Formula; Symmetry; System; Theory; Remark; Result
rutile titanium(IV) oxide; -; migration of the F_O–V_O pair, q = +3; HSE06; "The guest and the vacancy have formal charges of one sign, so they may repel, and be kept together only by the definition; this method missed its lab check"; E_m (3D) 1.35 eV
ordered zincblende In0.5Ga0.5As; -; diffusion of interstitial lithium, q = +1; RPA+ on r2SCAN's orbitals; -; E_m in the (0 0 1) plane 0.53 eV
zincblende zinc monoselenide; F-43m; diffusion of interstitial nitrogen, q = +1, unpaired electrons: 2; HSE06; "If the spin changes on the way, to 0 unpaired electrons, the barrier in r2SCAN could be as low as 0.99 eV; If the spin changes on the way, to 0 unpaired electrons, the barrier in HSE06 could be as low as 1.06 eV; In r2SCAN, in the smaller cell, this record's own spin lies at only 0.99 eV at the highest saddle of the path with 0 unpaired electrons"; E_m (3D) 1.35 eV
diamond-cubic carbon; -; diffusion of interstitial chromium, q = 0; r²SCAN; At the highest saddle the closed shell isn't the lowest electronic state; E_m (3D) 3.28 eV
diamond-cubic elemental silicon; Fd-3m; diffusion of interstitial platinum, q = 0; r²SCAN; -; E_m (3D) 0.27 eV
WC-type tantalum(III) nitride; P-6m2; migration of the Zr_Ta–V_Ta pair; r²SCAN; -; "E_m (3D) 4.15 eV; highest solute-jump saddle-point energy E_sp 2.08 eV"
GaN; P63mc; As migration by the vacancy mechanism, wurtzite, on N's site, paired with a vacancy of N, charge +1; HSE06; -; "E_m (3D) 4.57 eV; highest solute-jump saddle-point energy E_sp 3.15 eV"
bulk 2H-tungsten(IV) sulfide; P63/mmc; diffusion of interstitial lanthanum, q = +3; HSE06; r2SCAN's barrier changed by -0.44 eV from the smaller supercell to the larger, so it may not be converged in the cell's size; E_m in the (0 0 1) plane 1.87 eV